compound	symmetry	case	functional	remark	result	expt.
ZnYKTe3	Cmcm, no. 63	-	r2SCAN+rVV10 shifted to the HSE06 gap	-	refractive index n (λ → ∞) 2.58; electronic dielectric constant 6.65; refractive index at 589 nm 2.88; optical birefringence (λ → ∞) 0.145; birefringence at a wavelength of 589 nm 0.288; optical absorption edge at 1 μm⁻¹ (direct transitions only) 2.30 eV	-
chalcopyrite cadmium silicon diarsenide	-	As-site O, in the growth that favours it most	r2SCAN with HSE06 band edges	-	formation energy at the VBM for charge state +1 1.57 eV; formation energy at the VBM for charge state 0 2.82 eV; formation energy at the VBM for charge state -1 3.52 eV; formation energy at the VBM for charge state -2 5.33 eV; formation energy at the VBM for charge state -3 6.95 eV	-
CaPd2InGa	P4/nmm	(100) surface, 8.7 Å film	DFT-PBEsol	-	workfunction 3.90 eV	-
TcBi3O7	P21, no. 4	-	DFT-r2SCAN	-	maximum local magnetic moment 1.15 Bohr magnetons; saturation magnetization 0.15 T; modulus of the electron spin polarization P(EF) 100 %	-
BaCr2P4O14	P-1, no. 2	-	r2SCAN+U	-	% change in a per 1% change in cell volume 0.26; Δb/b (%) per 1% ΔV/V 0.24; Δc/c0 in percent at a ΔV/V0 of 1% 0.47	-
Tl2CuSnS4	I-4	-	r2SCAN+rVV10	-	mh (∥ ab) 1.1 m0; hole mass parallel to the c-axis 3.6 m0	-
CrBa3O5	I4/mcm, no. 140	-	r2SCAN+U	-	average partial charge on barium by Bader partitioning 1.55 e; average partial charge on chromium by Bader partitioning 1.90 e; average partial charge on oxygen by Bader partitioning -1.31 e	-
Al2MgSi6O16	P1, no. 1	-	DFT-r2SCAN	-	E_f -3.02 eV/atom	-
MnVRb2F6	Fm-3m, no. 225	-	SevenNet-0 (machine-learned potential)	without LO-TO splitting	highest Γ-point phonon frequency 408 cm⁻¹	-
Ti2Ca3O7	Imm2, no. 44	-	DFT-r2SCAN	-	Kurtz–Perry effective second-harmonic generation coefficient dKP 4.54 pm/V; maximum SHG coefficient d for parallel pump and harmonic polarizations 5.89 pm/V; Miller's delta 0.082 pm/V	-
Au2IrMg3	P4/mmm, no. 123	-	DFT-PBEsol	-	E_f -0.48 eV/atom	-
Ba4Ir3NbO12	R-3m	-	DFT-r2SCAN	-	bulk/shear modulus ratio 2.63; P-wave velocity VP 5.09 km/s; shear wave velocity 2.56 km/s; average elastic wave velocity vm 2.87 km/s; characteristic Debye temperature Θ 356 K; minimum lattice thermal conductivity 0.99 W/(m·K)	-
Cs2SO3	P-3m1	-	DFT-PBEsol	-	electron effective mass 1.06 m0	-
ZnSi5As2	P-4m2, no. 115	-	DFT-HSE06	-	mean atomic volume 20.9 A^3/atom	-
wurtzite aluminium nitride	P63mc, no. 186	Al-site Y adjacent to Al-site Ga	PBE0	-	binding energy of the complex (energy cost of separating the pair) for (Ga_Al-Y_Al)^• formed from Ga_Al^× + Y_Al^• 0.01 eV; binding energy of the complex (energy cost of separating the pair) for (Ga_Al-Y_Al)^× formed from Ga_Al^× + Y_Al^× -0.01 eV	-
Ir2Mg9Sr	I41/amd, no. 141	-	DFT-r2SCAN	-	modulus of rigidity 28.9 GPa; tensile modulus 73.3 GPa; negative ratio of transverse to axial strain 0.27; density 4.45 g/cc; bulk modulus 52.4 GPa; elastic anisotropy (universal index) 0.09	-
AlP3N3HBr4Cl6	P-1	-	r2SCAN+rVV10	-	E_hull 13 meV/atom; E_coh 3.35 eV/atom; density 2.62 g/cc	-
AlCuNi3La	P-6m2, no. 187	-	DFT-r2SCAN	-	mean atomic volume 15.0 A^3/atom	-
TaCoGa5	P4/mmm	-	DFT-r2SCAN	-	calculated band-gap energy 0.00 eV	-
CaMg3	Fm-3m, no. 225	on the lattice of Mg3La	optB88-vdW	-	density of electronic states g(E) within roughly 0.2 eV on either side of the Fermi level 0.609 states/eV per atom; mean magnitude of the group velocity on the Fermi surface 6.282 10⁵ m/s	-
Be5Hf	P6/mmm, no. 191	holes	HSE06+SOC	-	maximum power factor per unit relaxation time (PF/τ) at 300 K 3.0 ×10¹⁰ W/(m K² s); maximum power factor per unit relaxation time (PF/τ) at 600 K 9.1 ×10¹⁰ W/(m K² s); maximum power factor per unit relaxation time (PF/τ) at 900 K 15 ×10¹⁰ W/(m K² s)	-
AgCo3NbTa	R3m, no. 160	-	SevenNet-l3i5 (machine-learned potential)	-	lowest zone-center optical phonon frequency (negative if imaginary) 65.01 cm⁻¹	-
bismuth orthovanadate	Pnna, no. 52	-	DFT-r2SCAN	-	E_hull 61 meV/atom; E_coh 5.11 eV/atom; density 6.91 g/cc; SOC-corrected formation energy -1.977 eV/atom	BiVO4 (pucherite, Pbcn): density 6.69 g/cm³
HfMg6O8	Fm-3m, no. 225	holes	HSE06+SOC	-	Seebeck coefficient at 600 K and a carrier concentration of 1e+18 cm⁻³ 831 μV K⁻¹; Seebeck coefficient at 600 K and a carrier concentration of 1e+19 cm⁻³ 633 μV K⁻¹; Seebeck coefficient at 600 K and a carrier concentration of 1e+20 cm⁻³ 434 μV K⁻¹; Seebeck coefficient at 600 K and a carrier concentration of 1e+21 cm⁻³ 235 μV K⁻¹	-